DFT results

## AlBaGe in P2$_1$3
DFT-r2SCAN results
number of electrons in occupied 4p states per Ge atom: 3.5
E$_F$-referenced center of mass of the occupied Ge 4p partial DOS: -2.60 eV

## FrN$_2$H$_5$ in Pnma
DFT-r2SCAN results
number of electrons in occupied 2p states per N atom: 4.4
mean energy of the filled nitrogen 2p states measured from the valence band edge: -3.77 eV
number of electrons in occupied 1s states per H atom: 0.5
mean energy of the filled hydrogen 1s states measured from the valence band edge: -6.60 eV

## zinc hexafluorostannate in R$\bar{3}$
DFT-r2SCAN results
number of electrons in occupied 2p states per F atom: 5.7
mean energy of the filled fluorine 2p states measured from the valence band edge: -2.12 eV

## AlGaNiFe in F$\bar{4}$3m
DFT-r2SCAN results
number of electrons in occupied 4p states per Ga atom: 2.5
E$_F$-referenced center of mass of the occupied Ga 4p partial DOS: -4.27 eV
number of electrons in occupied 3p states per Al atom: 2.3
E$_F$-referenced center of mass of the occupied Al 3p partial DOS: -4.37 eV

## Zn$_2$AgSc$_3$ in P4/mmm
DFT-r2SCAN results
number of electrons in occupied 3d states per Sc atom: 2.1
E$_F$-referenced center of mass of the occupied Sc 3d partial DOS: -1.61 eV
number of electrons in occupied 4d states per Ag atom: 9.7
E$_F$-referenced center of mass of the occupied Ag 4d partial DOS: -5.37 eV
number of electrons in occupied 3d states per Zn atom: 9.9
E$_F$-referenced center of mass of the occupied Zn 3d partial DOS: -7.24 eV

## Zn$_4$B$_2$S$_6$O$_{25}$ in P$\bar{3}$
DFT-r2SCAN results
number of electrons in occupied 3d states per Zn atom: 10
mean energy of the filled zinc 3d states measured from the valence band edge: -3.96 eV
number of electrons in occupied 2p states per B atom: 1.2
mean energy of the filled boron 2p states measured from the valence band edge: -7.26 eV
number of electrons in occupied 3p states per S atom: 1.2
mean energy of the filled sulfur 3p states measured from the valence band edge: -6.56 eV

## Tl$_4$S$_3$ in P2$_1$/c
r²SCAN+rVV10 results
number of electrons in occupied 6s states per Tl atom: 1.6
mean energy of the filled thallium 6s states measured from the valence band edge: -4.77 eV
number of electrons in occupied 6p states per Tl atom: 1.1
number of electrons in occupied 3p states per S atom: 4.6
mean energy of the filled sulfur 3p states measured from the valence band edge: -2.19 eV

## GaCu$_2$Pd$_6$ in Fmmm
DFT-r2SCAN results
number of electrons in occupied 4d states per Pd atom: 9.4
E$_F$-referenced center of mass of the occupied Pd 4d partial DOS: -2.55 eV
number of electrons in occupied 3d states per Cu atom: 9.7
E$_F$-referenced center of mass of the occupied Cu 3d partial DOS: -2.14 eV
number of electrons in occupied 4s states per Ga atom: 1.1
E$_F$-referenced center of mass of the occupied Ga 4s partial DOS: -7.26 eV

## BaAgRbI$_4$ in P2$_1$/m
r²SCAN+rVV10 results
number of electrons in occupied 4p states per Rb atom: 6.0
mean energy of the filled rubidium 4p states measured from the valence band edge: -10.50 eV
number of electrons in occupied 4d states per Ag atom: 9.9
mean energy of the filled silver 4d states measured from the valence band edge: -2.90 eV
number of electrons in occupied 5p states per Ba atom: 6.0
mean energy of the filled barium 5p states measured from the valence band edge: -12.81 eV

## Tl4CeU3S12 in Im-3m
r²SCAN+rVV10 results
number of electrons in occupied 6s states per Tl atom: 2.0
mean energy of the filled thallium 6s states measured from the valence band edge: -4.21 eV
number of electrons in occupied 6p states per Tl atom: 0.6
number of electrons in occupied 5d states per Ce atom: 2.2
number of electrons in occupied 4f states per Ce atom: 1.0
mean energy of the filled cerium 4f states measured from the valence band edge: -1.31 eV

## In$_2$Pt$_9$Mn in P4/mmm
DFT-r2SCAN results
number of electrons in occupied 3d states per Mn atom: 5.5
E$_F$-referenced center of mass of the occupied Mn 3d partial DOS: -2.82 eV
number of electrons in occupied 5d states per Pt atom: 9.0
E$_F$-referenced center of mass of the occupied Pt 5d partial DOS: -3.25 eV
number of electrons in occupied 5s states per In atom: 1.2
E$_F$-referenced center of mass of the occupied In 5s partial DOS: -6.48 eV

## Cu$_2$Y$_3$Si$_4$ in C2/m
DFT-r2SCAN results
number of electrons in occupied 4d states per Y atom: 2.2
E$_F$-referenced center of mass of the occupied Y 4d partial DOS: -2.47 eV
number of electrons in occupied 3d states per Cu atom: 9.7
E$_F$-referenced center of mass of the occupied Cu 3d partial DOS: -3.79 eV
number of electrons in occupied 3p states per Si atom: 3.2
E$_F$-referenced center of mass of the occupied Si 3p partial DOS: -3.19 eV

## Ir$_5$Rh$_2$Fe in I4/mmm
DFT-r2SCAN results
number of electrons in occupied 3d states per Fe atom: 6.5
E$_F$-referenced center of mass of the occupied Fe 3d partial DOS: -3.54 eV
number of electrons in occupied 4d states per Rh atom: 8.1
E$_F$-referenced center of mass of the occupied Rh 4d partial DOS: -3.35 eV
number of electrons in occupied 5d states per Ir atom: 7.9
E$_F$-referenced center of mass of the occupied Ir 5d partial DOS: -3.63 eV

## WSr$_3$N$_3$ in P6$_3$/m
DFT-r2SCAN results
number of electrons in occupied 5d states per W atom: 4.0
E$_F$-referenced center of mass of the occupied W 5d partial DOS: -4.34 eV
number of electrons in occupied 2p states per N atom: 4.4
E$_F$-referenced center of mass of the occupied N 2p partial DOS: -4.07 eV

## GaTa$_3$Si in Cmmm
DFT-r2SCAN results
number of electrons in occupied 5d states per Ta atom: 4.1
E$_F$-referenced center of mass of the occupied Ta 5d partial DOS: -2.74 eV
number of electrons in occupied 4s states per Ga atom: 1.0
E$_F$-referenced center of mass of the occupied Ga 4s partial DOS: -7.95 eV
number of electrons in occupied 4p states per Ga atom: 2.4
E$_F$-referenced center of mass of the occupied Ga 4p partial DOS: -3.77 eV

## SrZrO3 in Pnma
DFT-r2SCAN results
number of electrons in occupied 4d states per Zr atom: 1.8
mean energy of the filled zirconium 4d states measured from the valence band edge: -2.56 eV
number of electrons in occupied 2p states per O atom: 5.1
mean energy of the filled oxygen 2p states measured from the valence band edge: -1.50 eV

## LaAuOTe in Cmme
DFT-r2SCAN results
number of electrons in occupied 5d states per La atom: 1.4
mean energy of the filled lanthanum 5d states measured from the valence band edge: -4.10 eV
number of electrons in occupied 4f states per La atom: 0.2
mean energy of the filled lanthanum 4f states measured from the valence band edge: -3.25 eV
number of electrons in occupied 5d states per Au atom: 9.8
mean energy of the filled gold 5d states measured from the valence band edge: -3.98 eV

## C$_4$H$_{10}$Cl$_2$N$_{10}$Zn in C2/c
r²SCAN+rVV10 results
number of electrons in occupied 3d states per Zn atom: 10
mean energy of the filled zinc 3d states measured from the valence band edge: -5.41 eV
number of electrons in occupied 2p states per C atom: 2.2
mean energy of the filled carbon 2p states measured from the valence band edge: -6.25 eV
number of electrons in occupied 2p states per N atom: 3.7
mean energy of the filled nitrogen 2p states measured from the valence band edge: -5.19 eV

## BaCsAs$_3$ in C2/m
r²SCAN+rVV10 results
number of electrons in occupied 4p states per As atom: 3.9
mean energy of the filled arsenic 4p states measured from the valence band edge: -2.67 eV

## YRh6Ga5 in Cmmm
DFT-r2SCAN results
number of electrons in occupied 4p states per Ga atom: 2.0
E$_F$-referenced center of mass of the occupied Ga 4p partial DOS: -4.33 eV

## Zr5Sn3P in P63/mcm
DFT-r2SCAN results
number of electrons in occupied 3p states per P atom: 3.6
E$_F$-referenced center of mass of the occupied P 3p partial DOS: -4.07 eV

## Ir$_2$RhCoLa$_8$ in P2/m
DFT-r2SCAN results
number of electrons in occupied 5d states per La atom: 2.1
E$_F$-referenced center of mass of the occupied La 5d partial DOS: -1.93 eV
number of electrons in occupied 4f states per La atom: 0.2
E$_F$-referenced center of mass of the occupied La 4f partial DOS: -2.08 eV
number of electrons in occupied 3d states per Co atom: 8.0
E$_F$-referenced center of mass of the occupied Co 3d partial DOS: -1.67 eV

## USnSe3 in P21/m
r²SCAN+rVV10 results
number of electrons in occupied 4p states per Se atom: 4.4
mean energy of the filled selenium 4p states measured from the valence band edge: -2.90 eV

## AuPd$_7$La$_4$ in P$\bar{1}$
DFT-r2SCAN results
number of electrons in occupied 5d states per La atom: 2.0
E$_F$-referenced center of mass of the occupied La 5d partial DOS: -2.63 eV
number of electrons in occupied 4f states per La atom: 0.2
E$_F$-referenced center of mass of the occupied La 4f partial DOS: -2.53 eV
number of electrons in occupied 4d states per Pd atom: 9.3
E$_F$-referenced center of mass of the occupied Pd 4d partial DOS: -3.08 eV